DFT results

Calculations on tetragonal CaCo$_{2}$Si$_{2}$ [I4/mmm] with PBEsol+DMFT yield a Sommerfeld parameter γ of 5.510 mJ/(mol K²).
Calculations on orthorhombic Al$_{2}$PtRu [Pmmm] (P4/mmm atomic arrangement with 33% mixed pairs) with PBEsol+DMFT yield a Sommerfeld parameter γ of 2.004 mJ/(mol K²).
With PBEsol+DMFT, we obtain for rhombohedral Al$_{2}$CoRu$_{2}$ [R3m] a Sommerfeld parameter γ of 16.725 mJ/(mol K²).
Calculations on tetragonal Co$_{2}$CrNi$_{9}$ [P4/mmm] with PBEsol+DMFT yield a Sommerfeld parameter γ of 241.6 mJ/(mol K²).
With PBEsol+DMFT, we obtain for Nb2Ta [C2/m] a Sommerfeld parameter γ of 9.909 mJ/(mol K²).
With PBEsol+DMFT, we obtain for tetragonal Co$_{2}$IrNi$_{2}$ [P4/n] (SL with (m, n) = (2, 2)) a Sommerfeld parameter γ of 32.775 mJ/(mol K²).
With PBEsol+DMFT, we obtain for tetragonal Cr$_{2}$HfN [P4/nmm] (using the HfV$_{2}$N cell parameters) a Sommerfeld parameter γ of 10.820 mJ/(mol K²).
With PBEsol+DMFT, we obtain for a (111)-oriented slab of Ir$_{3}$Rh (about 9 Å thick, with zirconium in place of the outermost rhodium) a Sommerfeld parameter γ of 6.844 mJ/(mol K²).
With PBEsol+DMFT, we obtain for a (100)-oriented tetragonal PdTiZr surface [I4mm] (slab thickness = 7.9 Å) a Sommerfeld parameter γ of 8.109 mJ/(mol K²).
With PBEsol+DMFT, we obtain for tetragonal Ge$_{2}$Ru$_{2}$Sr [I4/mmm] a Sommerfeld parameter γ of 5.370 mJ/(mol K²).
Calculations on a (10$\bar{1}$0)-oriented slab of Ge$_{2}$LaMgPd$_{2}$ (approximately 8 Å thick, indexed in the unit cell of the ordered structure) with PBEsol+DMFT yield a Sommerfeld parameter γ of 7.374 mJ/(mol K²).
With PBEsol+DMFT, we obtain for Nb2TaSiGe5 [C2] (+2.4% biaxial strain in the (001) plane, other dimensions held) a Sommerfeld parameter γ of 11.484 mJ/(mol K²).
With PBEsol+DMFT, we obtain for monoclinic Nb$_{2}$Ta$_{3}$ [C2/m] a Sommerfeld parameter γ of 17.610 mJ/(mol K²).
With PBEsol+DMFT, we obtain for tetragonal MgRh$_{2}$Zn [P4/mmm] a Sommerfeld parameter γ of 4.980 mJ/(mol K²).
With PBEsol+DMFT, we obtain for cubic OSn$_{2}$Ti$_{6}$ [Fm$\bar{3}$m] a Sommerfeld parameter γ of 48.627 mJ/(mol K²).
Calculations on monoclinic PtTe$_{6}$VZr [Cm] with PBEsol+DMFT yield a Sommerfeld parameter γ of 80.235 mJ/(mol K²).
Calculations on tetragonal HfN$_{2}$Ti [I4$_{1}$/amd] with PBEsol+DMFT yield a Sommerfeld parameter γ of 4.404 mJ/(mol K²).
Calculations on monoclinic Fe$_{2}$N$_{3}$Pt$_{3}$Ti$_{6}$V [C2/m] with PBEsol+DMFT yield a Sommerfeld parameter γ of 61.97 mJ/(mol K²).
With PBEsol+DMFT, we obtain for orthorhombic MoSi$_{2}$Ta$_{2}$Zr [Fmm2] a Sommerfeld parameter γ of 7.650 mJ/(mol K²).
Calculations on Ni4SiGe [Pmn21] with PBEsol+DMFT yield a Sommerfeld parameter γ of 8.310 mJ/(mol K²).
With PBEsol+DMFT, we obtain for tetragonal RuSn$_{2}$ [I4/mcm] a Sommerfeld parameter γ of 4.857 mJ/(mol K²).
Calculations on rhombohedral CoIr$_{3}$Ti$_{2}$ [R$\bar{3}$m] with PBEsol+DMFT yield a Sommerfeld parameter γ of 23.844 mJ/(mol K²).
Calculations on tetragonal CaNRhSi [P4/nmm] with PBEsol+DMFT yield a Sommerfeld parameter γ of 0.824 mJ/(mol K²).
Calculations on hexagonal Fe$_{2}$SbZr [P6$_{3}$/mmc] with PBEsol+DMFT (remark: not the ground state) yield a Sommerfeld parameter γ of 50.00 mJ/(mol K²).